Computed values

We ran r²SCAN on tetragonal Mg1 Ru1 Zn2 in P4/mmm and found that its ωp is 5.30 eV, its Fermi velocity vF (rms) is 6.09 ×10⁵ m/s, its ρλ is 11.4 ×10⁻¹⁶ Ω m², its lowest Drude plasma frequency is 4.49 eV, its max. plasma freq. is 5.67 eV and its best-axis ρλ is 9.91 ×10⁻¹⁶ Ω m².

When tetragonal Al1 Mn1 in P4/nmm is calculated with r²SCAN, the average volume per atom is 14.2 Å³ per atom.

When N vacancy in Be2PN3 in Cmc21 (site 8b at 0.16 0.17 0.38) is calculated with r2SCAN with HSE06 band edges (remark: further charges may be stable), the zero-phonon line for hole capture in charge state -1 is 4.49 eV, the Franck–Condon shift for hole capture at charge -1 is 1.17 eV, the avg. phonon energy (h⁺ capture at q = -1) is 78 meV, the HR factor S, lower limit (h⁺ capture, charge state -1) is 15.1, the classical hole capture barrier (q = -1) is 2.34 eV and the emission peak energy for radiative hole capture in charge state -1 is 3.31 eV.

When tetragonal C1 O1 Rb1 Ta1 in P4/nmm is calculated with r²SCAN, the ΔHf is -1.38 eV atom⁻¹.

When orthorhombic S5 Tb2 Zr1 in Pnma is calculated with r²SCAN, the Pugh's ductility index (B/G) is 1.87, the longitudinal speed of sound is 5.20 km s⁻¹, the transverse speed of sound is 2.91 km s⁻¹, the average speed of sound is 3.24 km s⁻¹, the ΘD is 352 K and the glass limit of κ_lat is 0.82 W/m·K.

We ran SOGGA on tetragonal Mn1 Pd8 in I4/mmm and found that its D(E) averaged from about 0.4 eV below to about 0.4 eV above EF is 1.279 states/eV per atom, its spin polarization P close to the Fermi level is 13.63 % and its maximum atom-resolved spin moment is 3.795 Bohr magnetons.

When a dilute Mo solute in hexagonal Sb3 Si1 Zr5 in P6_3/mcm is calculated with r²SCAN (remark: it replaces Si; with a chemical potential of -1.56 eV for the replaced atom), the solution energy referenced to the solute's elemental chemical potential is 0.84 eV.

When a LaPt2 contact to AlN(000-1) is calculated with r²SCAN, the interfacial energy per unit area (γ_int) is 1.50 J m-2.

When the monoclinic As1 La3 O3(10-2) surface in C2/m (LaO3 termination above La, from the bulk band edges) is calculated with HSE06, the valence band maximum below the vacuum level is 2.87 eV.

We ran r²SCAN on Sc6As3PS2 in C2/m and found that its closest Sc–P contact distance is 2.64 Å, its closest Sc–As contact distance is 2.67 Å and its closest Sc–S contact distance is 2.68 Å.

We ran r2SCAN+rVV10 on monoclinic P20 S3 in Pc and found that its total magnetic moment per atom is 0.00 μB/atom.

When tetragonal Co1 Ni1 Ti2 in P4/mmm is calculated with r²SCAN, the ⟨V_Bader⟩(Ti) is 10.0 Å³, the ⟨V_Bader⟩(Co) is 16.6 Å³ and the ⟨V_Bader⟩(Ni) is 16.8 Å³.

When monoclinic Cs2 Ge1 O3 in P2_1/c is calculated with r²SCAN, the Cs 5p PDOS per atom integrated over occupied states is 5.9, the occupied Cs 5p band center relative to the valence band maximum is -7.00 eV, the Ge 4s PDOS per atom integrated over occupied states is 0.6, the occupied Ge 4s band center relative to the valence band maximum is -7.20 eV, the Ge 4p PDOS per atom integrated over occupied states is 1.0 and the occupied Ge 4p band center relative to the valence band maximum is -3.35 eV.

When AlB4N5 in R3m is calculated with PBEsol+D4, the average volume per atom is 6.7 Å³ per atom.

We ran r²SCAN on orthorhombic Cu1 Er3 Ni3 in Cmcm (remark: 4f moments left out) and found that its total magnetic moment per atom is 0.00 μB/atom.

We ran r2SCAN+rVV10 shifted to the HSE06 gap on RbIn2TaCl8 in P2/m and found that its calculated onset–gap separation (E_onset − E_gap) is 0.05 eV, its E_onset (direct absorption, α = 10/μm) is 1.74 eV, its direct absorption coefficient at 589 nm is 30 per μm and its limiting efficiency of a 0.5-micrometre-thick solar cell based on the direct absorption spectrum is 28.1 %.

When monoclinic C6H10GdN3O11P2 in C2/c is calculated with r2SCAN+rVV10, the energy separation between the spin-up and spin-down valence band maxima is 0.03 eV and the fully spin-polarised energy range at the bottom of the conduction band is 0.01 eV.

When tetragonal Au3 Cu12 Ni1 in P4/mmm is calculated with r²SCAN, the Ni 3d PDOS per atom integrated over occupied states is 9.0, the mean energy of the filled nickel 3d states measured from the Fermi level is -1.40 eV, the Cu 3d PDOS per atom integrated over occupied states is 9.8, the mean energy of the filled copper 3d states measured from the Fermi level is -2.77 eV, the Au 5d PDOS per atom integrated over occupied states is 9.7 and the mean energy of the filled gold 5d states measured from the Fermi level is -5.29 eV.

We ran r²SCAN on orthorhombic Ga3 Pd1 Sr1 in Cmcm and found that its bulk modulus is 75 GPa.

When monoclinic P2 Pt1 Sr8 in C2/m is calculated with r²SCAN, the E_hull is 91 meV per atom, the cohesive energy per atom is 3.14 eV atom⁻¹, the ρ is 3.61 g cm⁻³ and the formation energy E_f calculated with spin–orbit coupling (SOC) is -0.694 eV atom⁻¹.

We ran r2SCAN+rVV10 with HSE06 band edges on a film of MoS2(0001) (P6_3/mmc) on CdTe(111)B (F-43m) and found that its valence band offset of MoS2 with respect to CdTe is -0.576 eV and its conduction band offset of MoS2 with respect to CdTe is -0.421 eV.

We ran HSE06 on tetragonal Cd1 Ge2 Tm2 in P4/mbm (remark: 4f levels left out) and found that its calculated electronic band gap is 0.00 eV.

When UBr4Cl in P-1 is calculated with HSE06, the calculated direct band gap is 2.67 eV.

We ran r²SCAN on As substituting for Te (next to 1 In and 2 Sb) in a sheet of BiInSb2Te6 (1 in 12) (remark: doubtful) and found that its work function φ is 5.25 eV.

When tetragonal Pd9 Ti1 V2 in P4/mmm is calculated with r2SCAN+SOC, the MAE per unit volume is -0.10 MJ/m³.

We ran r²SCAN on half-Heusler HfIrSb and found that its mean Hf on-site force constant is 219 N/m, its mean Ir on-site force constant is 221 N/m and its mean Sb on-site force constant is 195 N/m.

When Ge on Ca's site in CaGeO3 in I41/a (site 8c at 0 0 0) is calculated with r2SCAN with HSE06 band edges, the number of unpaired electrons in the +2 charge state is 0.00, the number of unpaired electrons in the +1 charge state is 1 and the number of unpaired electrons in the 0 charge state is 0.00.

We ran r2SCAN+U on Ba2FeGe2O7 in P-421m and found that its Pugh's ductility index (B/G) is 2.47, its longitudinal speed of sound is 5.03 km s⁻¹, its transverse speed of sound is 2.58 km s⁻¹, its average speed of sound is 2.89 km s⁻¹, its ΘD is 337 K and its glass limit of κ_lat is 0.87 W/m·K.

We ran r²SCAN on antiperovskite Nd3InN in Pm-3m and found that its frequency of the highest phonon mode is 417 1/cm, its average phonon frequency ⟨ω⟩ is 151 1/cm, its Debye temp. (from avg. phonon frequency) is 290 K, its widest gap in the phonon density of states is 111 1/cm, its zero-point energy is 28.1 meV per atom and its specific heat at constant volume at 298 K is 0.209 J/g·K.

We ran r2SCAN+rVV10 on Cs5S2I in I4/mcm and found that its E_hull is 25 meV per atom, its cohesive energy per atom is 2.82 eV atom⁻¹, its ρ is 4.11 g cm⁻³ and its formation energy E_f calculated with spin–orbit coupling (SOC) is -1.382 eV atom⁻¹.

We ran r2SCAN+rVV10 on the cubic Be1 Cd3 Se4(110) surface in P-43m (Se termination above 2 Cd, from the bulk band edges) and found that its surface electron affinity is 4.38 eV.

When Mn2Ga3 in P4/m (face: (0 0 1)) is calculated with r²SCAN, the (001) surface energy (lowest-energy termination) is 1.00 J m-2.